[r2SCAN+rVV10] hexagonal BN: theoretical density = 2.34 g cm⁻³, formation energy with respect to competing phases = -1248 meV atom⁻¹, cohesive energy of the solid = 6.94 eV/atom; vs experiment: density = 2.27 g/cm³ (hexagonal, theoretical density), cohesive energy = 6.6 eV per atom (hexagonal)